{"compound": "intermetallic Fe2Pd3Ni", "space_group": "C2/m", "method": "DFT-PBEsol", "volume of the conventional unit cell (Z = 2) [Å³]": 156.5}
{"compound": "intermetallic NiCu2Al", "space_group": "R-3m", "method": "MACE-MPA-0 (machine-learned potential)", "volume of the conventional unit cell (hexagonal axes, Z = 3) [Å³]": 149.6, "volume per atom [Å³]": 12.47}
{"compound": "MgZn2O3", "space_group": "P-3m1", "method": "DFT-PBEsol", "volume of the conventional unit cell [Å³]": 115.2, "number of atoms in the cell": 12, "volume per atom [Å³]": 9.596}
{"compound": "intermetallic Au2Na5Ag", "space_group": "P-4m2", "method": "DFT-r2SCAN", "volume of the conventional unit cell [Å³]": 174.5, "number of formula units Z": 1}
{"compound": "TaMnZn", "space_group": "R-3m", "method": "DFT-r2SCAN", "volume of the conventional unit cell (hexagonal axes) [Å³]": 781.9, "number of formula units Z": 18}
{"compound": "NaY2InSe4 (sodium yttrium indium selenide)", "space_group": "P2/c", "method": "r2SCAN+rVV10", "volume of the conventional unit cell [Å³]": 430.1, "number of atoms in the cell": 16}
{"compound": "t-HfO2", "method": "PET-MAD-S 1.6+D3(BJ) (machine-learned potential)", "volume of the conventional unit cell (Z = 2) [Å³]": 66.09}
{"compound": "Ag2InAs", "space_group": "Pmm2", "method": "r2SCAN+rVV10", "volume of the conventional unit cell (Z = 4) [Å³]": 361.4}
{"compound": "MnCo5Al6", "space_group": "Cmmm", "method": "PET-OMat-S (machine-learned potential)", "volume of the conventional unit cell [Å³]": 281.9, "number of atoms in the cell": 24}
{"compound": "Ag2AsCuTe4", "space_group": "I-4", "method": "DFT-PBEsol", "volume of the conventional unit cell (16 atoms) [Å³]": 460.4}
{"compound": "antiperovskite Mn3IrN", "space_group": "Pm-3m", "method": "DFT-r2SCAN", "volume of the conventional unit cell [Å³]": 60.70, "number of atoms in the cell": 5}
{"compound": "ClF3PdRb2", "space_group": "Amm2", "method": "optB88-vdW", "volume of the conventional unit cell [Å³]": 307.2, "number of formula units Z": 2}
{"compound": "Cs2O3Te", "space_group": "P3m1", "method": "r2SCANh", "volume of the conventional unit cell (6 atoms) [Å³]": 162.8}
{"compound": "MoF5", "space_group": "C2/m", "method": "PET-OMATPES (a learned potential that was trained on r2SCAN), at its own relaxed structure and not DFT's", "volume of the conventional unit cell [Å³]": 653.8, "number of formula units Z": 8}
{"compound": "ThO2 (thorium oxide)", "space_group": "P4_2/mnm", "method": "DFT-r2SCAN", "volume of the conventional unit cell (Z = 2) [Å³]": 103.8}
{"compound": "intermetallic Y2Pt3AgAl4", "space_group": "P-4m2", "method": "DFT-r2SCAN", "volume of the conventional unit cell (Z = 1) [Å³]": 186.3}
{"compound": "wurtzite AlSb", "space_group": "P6_3mc", "method": "DFT-PBE", "volume of the conventional unit cell [Å³]": 120.6, "number of formula units Z": 2}
{"compound": "Zr4AsO2S", "space_group": "P-6m2", "method": "DFT-PBEsol", "volume of the conventional unit cell (8 atoms) [Å³]": 119.6}
{"compound": "As4Cs4HfLi2Mg", "space_group": "I-42m", "method": "optB86b-vdW", "volume of the conventional unit cell (Z = 2) [Å³]": 710.4}
{"compound": "Sc2Sn2O7 (scandium tin oxide)", "space_group": "P2_1/m", "method": "r2SCAN+rVV10", "volume of the conventional unit cell [Å³]": 293.5, "number of formula units Z": 2}
{"compound": "Cs2Rb2Sc3F13 (cesium rubidium scandium fluoride)", "space_group": "P4/mmm", "method": "DFT-r2SCAN", "volume of the conventional unit cell [Å³]": 380.4, "number of formula units Z": 1}
{"compound": "Mg2Pt3Si (magnesium platinum silicide)", "space_group": "R-3m", "method": "MS-PBEl", "volume of the conventional unit cell (hexagonal axes) [Å³]": 285.9, "number of formula units Z": 3}
{"compound": "ordered PbTe0.2Se0.8", "space_group": "P-1", "method": "DFT-r2SCAN", "volume of the conventional unit cell [Å³]": 305.0, "number of atoms in the cell": 10}
{"compound": "CsCu3S2 (cesium copper sulfide)", "space_group": "P-3m1", "method": "DFT-r2SCAN", "volume of the conventional unit cell (6 atoms) [Å³]": 163.7, "volume per atom [Å³]": 27.29}